First-principles data

PBE+U gives HgCo₃OF₆ (Cmc2₁) a net magnetic moment of 0.00 μB/formula unit.
r2SCAN+rVV10 gives Ga3SbSe3 (R3m) a net magnetic moment of 0.00 μB/formula unit.
r2SCAN meta-GGA gives HoTaC₂ (R3̄m) (remark: 4f moments left out) a net magnetic moment of 0.00 μB/formula unit.
r2SCAN+rVV10 predicts that RbYTe₂ (P6₃/mmc) has a net magnetic moment of 0.00 μB/formula unit.
r2SCAN meta-GGA gives TaV₆Ru₅ (Immm) a net magnetic moment of 2.0 μB/formula unit.
mBEEF predicts that Rb₂VCl₄Br₂ (I4/mmm) has a net magnetic moment of 1.00 μB/formula unit.
GGA-PBE predicts that Sr₂Mn₆Si₅ (I4/mmm) (remark: another spin order may be lower) has a net magnetic moment of 13.10 μB/formula unit.
OFR2 gives β-iron disilicide a net magnetic moment of 0.00 μB/formula unit.
r2SCAN meta-GGA predicts that CeCu₄Al₂ (I4/mmm) has a net magnetic moment of 0.00 μB/formula unit.
r2SCAN meta-GGA gives Ag₆Hg₃In₂ (P3̄) a net magnetic moment of 0.00 μB/formula unit.
r2SCAN meta-GGA gives LaCr₂Fe₂Al₈ (Fmmm) a net magnetic moment of 4.24 μB/formula unit.
r2SCANh predicts that NaTlTa₂O₆ (Pnma) has a net magnetic moment of 0.00 μB/formula unit.
GGA-PBEsol gives Ta₂ZnC (P3̄m1) a net magnetic moment of 0.00 μB/formula unit.
r2SCANh predicts that PbAuO₂Br (Cmcm) has a net magnetic moment of 0.00 μB/formula unit.
r2SCAN meta-GGA gives Pr₄Sc₃Ni₃ (P6₃mc) (remark: 4f moments left out) a net magnetic moment of 0.00 μB/formula unit.
r2SCAN+rVV10 gives YInSe₃ (R3m) a net magnetic moment of 0.00 μB/formula unit.
r2SCAN+D4 predicts that GaTe₃ (P3̄m1) has a net magnetic moment of 0.00 μB/formula unit.
r2SCAN meta-GGA gives RbTaB₂O₆ (Pmn2₁) a net magnetic moment of 0.00 μB/formula unit.
r2SCANh gives GdCuHg₇Zn₇Se₈S₈ (Cm) a net magnetic moment of 7.00 μB/formula unit.
r2SCAN+rVV10 predicts that YBiO₂Br₂ (Pmma) has a net magnetic moment of 0.00 μB/formula unit.
r2SCAN meta-GGA predicts that ZrMn6Sn4As2 (P6/mmm) has a net magnetic moment of 0.00 μB/formula unit.
r2SCAN meta-GGA predicts that K2MoO3F (I4mm) has a net magnetic moment of 0.00 μB/formula unit.
HSE06 hybrid DFT predicts that molybdenum trifluoride (R3̄c) has a net magnetic moment of 0.00 μB/formula unit.
r2SCAN+rVV10 predicts that Ba₃Bi₅ (Fdd2) has a net magnetic moment of 0.00 μB/formula unit.
r2SCAN meta-GGA predicts that Zr₂Cr₃Si₅ (Fmmm) has a net magnetic moment of 3.57 μB/formula unit.
r2SCAN meta-GGA predicts that strontium tetraborate (C2) has a net magnetic moment of 0.00 μB/formula unit.
HSEsol predicts that K₃CuS₂ (Ibam) has a net magnetic moment of 0.00 μB/formula unit.
r2SCAN meta-GGA predicts that Pd₂TiIn (Fm3̄m) has a net magnetic moment of 0.00 μB/formula unit.
r2SCAN meta-GGA predicts that AgMoO₂(AsO₄) (Pnma) has a net magnetic moment of 0.00 μB/formula unit.
r2SCAN+rVV10 gives Y₂MoO₅(O₂) (P2₁/c) a net magnetic moment of 0.00 μB/formula unit.
r2SCAN meta-GGA predicts that Al₄GeC₂ (P3) has a net magnetic moment of 0.00 μB/formula unit.
r2SCAN meta-GGA predicts that MnCoGe (P63mc) (remark: the magnetic order is undecided) has a net magnetic moment of 0.00 μB/formula unit.